We ran r²SCAN+U on triclinic Cu2TiV3(PO4)6 (P1, #1) and found that its theoretical density is 3.45 g/cc.
When tetragonal intermetallic Ta3Nb4Mo (P4/mmm, #123) is calculated with r²SCAN, the spectral width of the hyperbolic regime is 0.00 eV and the avg. Im ε_inter for λ from 800 to 2500 nm is 17.
We ran r²SCAN on a dilute Ag solute in V9Fe3Ga4 (Pm) and found that its dissolution energy of silver is 0.98 eV, its ΔH_sol(Ag) at saturation is 0.98 eV and its Ag impurity relaxation volume Ω_rel is 5.2 Å^3.
When monoclinic Zn3CoTe5 (zinc cobalt telluride) (P2_1, #4) is calculated with r²SCAN+rVV10, the theoretical density is 6.24 g/cc, the energy above the convex hull of competing phases is 57 meV per atom, the cohesive energy (E_coh) is 2.87 eV/atom and the DOS at the Fermi level is 0.08 per eV per atom.
We ran WC on tetragonal KAlSe2 (potassium aluminum selenide) (I-42d, #122) and found that its V/N is 28.2 Å^3/atom.
When cubic intermetallic Ca4Pt (Pm-3m, #221) (using the Ca4Ni cell parameters) is calculated with GGA-PBEsol, the lowest zone-centre optic mode frequency (negative when imaginary) is 53.29 cm⁻¹.
When CuCl3 (C2/m) (-1.2% uniaxial strain along [001]) is calculated with HISS, the net magnetization is 0.00 μB per atom.
We ran r²SCAN+U+rVV10 on monoclinic KCdMnCl6 (potassium cadmium manganese chloride) (C2/c, #15) and found that its E above hull is 42 meV per atom and its theoretical density is 2.83 g/cc.
When the orthorhombic ordered Mg0.5Zn0.5O(010) surface (Pna2_1, #33) (MgZnO2 termination above MgZnO2, pattern: 2 of 2 that end so, from the bulk band edges) is calculated with HSE, the surface ionization potential (IP) is 6.92 eV.
When orthorhombic intermetallic CaMgZn (Pnma, #62) is calculated with r²SCAN, the formation energy from the elements is -0.21 eV/atom.
We ran r²SCAN on orthorhombic Y2ScGe2 (yttrium scandium germanide) (Immm, #71) and found that its electron occupation of the 4d subshell per yttrium atom is 2.1, its DOS-weighted average of E − E_F over occupied Y 4d states is -1.93 eV, its electron occupation of the 3d subshell per scandium atom is 1.8, its DOS-weighted average of E − E_F over occupied Sc 3d states is -1.80 eV, its electron occupation of the 4s subshell per germanium atom is 1.4 and its DOS-weighted average of E − E_F over occupied Ge 4s states is -8.77 eV.
We ran HSE06+D3 on AlS2 (P-1) (on the lattice of GaS2) and found that its computed minimum direct band gap is 2.578 eV, its Hill-averaged shear modulus G_H is 12.75 GPa, its Young's modulus (Voigt–Reuss–Hill average) is 30.95 GPa and its ν_H is 0.214.
When Au2In2Se3S (C2) is calculated with r²SCAN and r²SCAN+rVV10 (remark: signs depend on the cell's orientation), the Pockels coefficient r22 is -1.25 pm/V and the Pockels coefficient r32 is 1.21 pm/V.
When orthorhombic La5Sn2Sb2 (lanthanum tin antimonide) (Cmce, #64) is calculated with r²SCAN+rVV10, the formation energy from the elements is -1.17 eV/atom.
When SrIr2Ge2 (I4/mmm) is calculated with PBEsol + SOC, the plasma frequency ω_p is 3.8 eV, the root mean square electron velocity on the Fermi surface is 0.63 ×10⁶ m/s, the Allen–Dynes logarithmically averaged phonon energy is 14 meV, the coupling-weighted RMS phonon energy is 17 meV, the λ⟨ω²⟩ is 68 meV² and the phonon energy ħω where cumulative λ(ω) reaches λ/2 is 13 meV.
We ran r²SCAN on LaAcN2 (R-3m) and found that its average net Bader charge per La atom is 1.83 e, its average net Bader charge per Ac atom is 1.92 e and its average net Bader charge per N atom is -1.87 e.